{"compound": "Mn3FeSi4(01-12) slab", "space_group": "R3", "system": "top layer Si, then MnSi and Mn and, on the other side, top layer Si, then MnSi and Fe", "method": "r2SCAN", "mean surface energy [J/m²]": 1.86, "mean tensile surface stress averaged over directions [N/m]": 1.3}
{"compound": "Mg2V4O9(0 0 1) slab", "space_group": "C2/c", "system": "top layer Mg, then 3 O and, on the other side, top layer V, then 3 O and V", "method": "r2SCAN", "mean surface energy [J/m²]": 1.29, "mean tensile surface stress averaged over directions [N/m]": -2.2}
{"compound": "NbP(1 0 1) slab", "space_group": "I41md", "system": "top layer half a layer of P, then Nb and, on the other side, top layer half a layer of P, then P and Nb", "method": "r2SCAN", "mean surface energy [J/m²]": 2.42, "mean tensile surface stress averaged over directions [N/m]": 1.3}
{"compound": "HgSbAs(10-110) slab", "space_group": "R3m", "system": "top layer Hg, then As and, on the other side, top layer Sb, then As", "method": "r2SCAN+rVV10", "mean surface energy [J/m²]": 0.38, "mean tensile surface stress averaged over directions [N/m]": 0.3}
{"compound": "Hf6PtAl2(10-10) slab", "space_group": "P-62m", "system": "top layer Hf, then Al, Hf and Hf and, on the other side, top layer Hf2Pt, then Hf", "method": "r2SCAN", "mean surface energy [J/m²]": 2.04, "mean tensile surface stress averaged over directions [N/m]": 3.0}
{"compound": "MgSiAsP(1 1 0) slab", "space_group": "Cc", "system": "top layer half a layer of As, then Mg", "method": "r2SCAN", "mean surface energy [J/m²]": 0.89, "mean tensile surface stress averaged over directions [N/m]": 1.3}
{"compound": "ZnGeAsP(0 1 1) slab", "space_group": "I212121", "system": "top layer half a layer of Zn, then As and, on the other side, top layer half a layer of Zn, then P", "method": "r2SCAN", "mean surface energy [J/m²]": 0.97, "mean tensile surface stress averaged over directions [N/m]": 0.7}
{"compound": "Mo3N2(0001) slab", "space_group": "R-3m", "system": "top layer half a layer of N, then Mo", "method": "r2SCAN", "mean surface energy [J/m²]": 2.72, "mean tensile surface stress averaged over directions [N/m]": -1.6}
{"compound": "PdPt2(1 0 1) slab", "space_group": "I4/mmm", "system": "top layer Pt, then Pt and, on the other side, top layer Pd, then Pt", "method": "r2SCAN", "mean surface energy [J/m²]": 1.89, "mean tensile surface stress averaged over directions [N/m]": 2.1}
{"compound": "Pt5Ga3", "space_group": "Cmmm", "system": "(010) surface, ending in Pt3Ga over Ga and, on the other side, ending in Ga over 2 Pt", "method": "r2SCAN", "mean surface energy [J/m²]": 1.50, "mean tensile surface stress averaged over directions [N/m]": 3.3}
{"compound": "Zr5AlPb3(0001) slab", "space_group": "P63/mcm", "system": "top layer Zr2Al, then Zr3Pb3 and, on the other side, top layer Zr3Pb3, then Zr2Al", "method": "r2SCAN", "mean surface energy [J/m²]": 1.59, "mean tensile surface stress averaged over directions [N/m]": 1.4}
{"compound": "MgAs2(1 0 0) slab", "space_group": "I4122", "system": "top layer As, then 2 Mg and, on the other side, top layer 2 As, then As", "method": "r2SCAN", "mean surface energy [J/m²]": 0.67, "filled surface states above valence top [eV]": 0.51, "empty surface states below conduction bottom [eV]": 0.22, "mean tensile surface stress averaged over directions [N/m]": 0.6}
{"compound": "La2C3(1 0 0) slab", "space_group": "I-43d", "system": "top layer 4 C, then La2C and, on the other side, top layer La2C, then La2C", "method": "r2SCAN", "mean surface energy [J/m²]": 0.99, "mean tensile surface stress averaged over directions [N/m]": 0.3}
{"compound": "ν-SmBO3(1 0 0) slab", "system": "top layer O, then O and Sm and, on the other side, top layer 2 O, then Sm", "method": "r2SCAN", "mean surface energy [J/m²]": 0.82, "filled surface states above valence top [eV]": 0.59, "empty surface states below conduction bottom [eV]": 0.74, "mean tensile surface stress averaged over directions [N/m]": 1.3}
{"compound": "La2Pd2AsPO2(1 0 0) slab", "space_group": "P4mm", "system": "top layer LaPdPO, then LaPdAsO and, on the other side, top layer LaPdAsO, then LaPdPO", "method": "r2SCAN", "mean surface energy [J/m²]": 0.94, "mean tensile surface stress averaged over directions [N/m]": 0.9}
{"compound": "FeCoSn2(0 0 1) slab", "space_group": "P2/m", "system": "top layer CoSn, then Sn and 2 Fe and, on the other side, top layer Sn, then FeCo", "method": "r2SCAN", "mean surface energy [J/m²]": 1.18, "mean tensile surface stress averaged over directions [N/m]": 0.4}
{"compound": "Ba3Sb4(1 3 0) slab", "space_group": "Fdd2", "system": "top layer half a layer of Sb, then half a layer of Sb, 2.5 Ba (out of 3 Ba) and Sb and, on the other side, top layer 0.5 Ba (out of 3 Ba), then half a layer of Sb, half a layer of Sb and Sb", "method": "r2SCAN+rVV10", "mean surface energy [J/m²]": 0.56, "filled surface states above valence top [eV]": 0.21, "empty surface states below conduction bottom [eV]": 0.21, "mean tensile surface stress averaged over directions [N/m]": 0.4}
{"compound": "6H-BaFeO3(10-11) slab", "system": "top layer Fe, then BaO and, on the other side, top layer BaO, then Ba2O5", "method": "r2SCAN", "mean surface energy [J/m²]": 0.94, "mean tensile surface stress averaged over directions [N/m]": -0.3}
{"compound": "SrCo2Sn8(0 1 0) slab", "space_group": "Cccm", "system": "top layer half a layer of Sn, then 2 Sn and Sn", "method": "r2SCAN", "mean surface energy [J/m²]": 0.59, "mean tensile surface stress averaged over directions [N/m]": 0.8}
{"compound": "Cu3Ta7O19(10-10) slab", "space_group": "P63/m", "system": "top layer half a layer of O, then 3 O", "method": "r2SCAN", "mean surface energy [J/m²]": 1.17, "filled surface states above valence top [eV]": 0.34, "mean tensile surface stress averaged over directions [N/m]": 1.6}
{"compound": "WN(0 0 1) slab", "space_group": "Cm", "system": "top layer N, then W and, on the other side, top layer W, then N", "method": "r2SCAN", "mean surface energy [J/m²]": 2.70, "mean tensile surface stress averaged over directions [N/m]": 4.1}
{"compound": "La5Ag4Zn(0 0 1) slab", "space_group": "P4/mmm", "system": "top layer La, then Ag, La, Ag, La and Ag and, on the other side, top layer Ag, then La and Zn", "method": "r2SCAN", "mean surface energy [J/m²]": 1.07, "mean tensile surface stress averaged over directions [N/m]": 0.8}
{"compound": "ZrSb", "space_group": "P213", "system": "(111) surface, ending in half a plane of Sb over Zr and, on the other side, ending in half a plane of Sb over 3 Zr", "method": "r2SCAN", "mean surface energy [J/m²]": 1.32, "mean tensile surface stress averaged over directions [N/m]": 0.9}
{"compound": "Hf3TiSi4(0 0 1) slab", "space_group": "Pm", "system": "top layer Ti, then Si and, on the other side, top layer Hf, then Si", "method": "r2SCAN", "mean surface energy [J/m²]": 2.44, "mean tensile surface stress averaged over directions [N/m]": -0.4}
{"compound": "AgInTeS(1 1 0) slab", "space_group": "Cc", "system": "top layer Ag, then Te and, on the other side, top layer Te, then In", "method": "r2SCAN+rVV10", "mean surface energy [J/m²]": 0.44, "mean tensile surface stress averaged over directions [N/m]": 0.5}
{"compound": "Pt3Sb(0 0 1) slab", "space_group": "I4/mmm", "system": "top layer half a layer of Sb, then Pt and, on the other side, top layer half a layer of Sb, then 2 Pt", "method": "r2SCAN", "mean surface energy [J/m²]": 1.08, "mean tensile surface stress averaged over directions [N/m]": 1.6}
{"compound": "MnSnSb(0 0 1) slab", "space_group": "Fmmm", "system": "top layer 2 Sn, then Sb and, on the other side, top layer Sb, then 2 Mn", "method": "r2SCAN", "mean surface energy [J/m²]": 0.49, "mean tensile surface stress averaged over directions [N/m]": 1.4}
{"compound": "SrPdO3(1 1 1) slab", "space_group": "C2221", "system": "top layer O, then SrO and, on the other side, top layer SrO2, then Pd", "method": "r2SCAN", "mean surface energy [J/m²]": 1.10, "filled surface states above valence top [eV]": 0.33, "empty surface states below conduction bottom [eV]": 0.29, "mean tensile surface stress averaged over directions [N/m]": 0.5}
{"compound": "MnNb4S8(0001) slab", "space_group": "P63/mmc", "system": "top layer Mn, then 4 S and, on the other side, top layer 4 S, then 4 Nb", "method": "r2SCAN", "mean surface energy [J/m²]": 0.53, "mean tensile surface stress averaged over directions [N/m]": -0.1}
{"compound": "GaAl3As4(1 0 0) slab", "space_group": "P-43m", "system": "top layer Ga (out of GaAl), then 2 As and, on the other side, top layer Al (out of GaAl), then 2 As", "method": "r2SCAN", "mean surface energy [J/m²]": 1.08, "empty surface states below conduction bottom [eV]": 0.35, "mean tensile surface stress averaged over directions [N/m]": -0.1}
{"compound": "Sc2Cr4Al3C3(2 0 -1) slab", "space_group": "C2/c", "system": "top layer Cr, then C and Cr and, on the other side, top layer Cr, then C and Sc", "method": "r2SCAN", "mean surface energy [J/m²]": 2.31, "mean tensile surface stress averaged over directions [N/m]": 0.5}